Simulation summary

When Zn₆Sc₅La [Immm, orthorhombic] is calculated with DFT-r2SCAN, the mean spins with what they induce (La) is 0.28 μB.
When Ti₂TlF₇ [Cmmm, orthorhombic] is calculated with r2SCAN+U, the mean spins with what they induce (Ti) is 1 μB.
When Pt₂PdRh [P4/mmm, tetragonal] is calculated with DFT-r2SCAN, the mean spins with what they induce (Rh) is 1.1 μB, the mean spins with what they induce (Pd) is 0.31 μB and the mean spins with what they induce (Pt) is 0.38 μB.
When WK₂Cl₄F₂ [C2/m, monoclinic] is calculated with r2SCAN+U+rVV10, the mean spins with what they induce (W) is 2 μB.
When Rh₃Ti₂Zr₃ [Immm, orthorhombic] is calculated with DFT-r2SCAN, the mean spins with what they induce (Ti) is 0.59 μB.
We ran r2SCAN+U on YFeAs₂O₈ [I-4m2, tetragonal] and found that its mean spins with what they induce (Fe) is 5 μB.
When BaAgFeF7 [Cc] is calculated with r2SCAN+U, the mean spins with what they induce (Ag) is 1 μB and the mean spins with what they induce (Fe) is 5 μB.
When spinel FeCo₂S₄ is calculated with DFT-r2SCAN, the mean spins with what they induce (Fe) is 3.67 μB.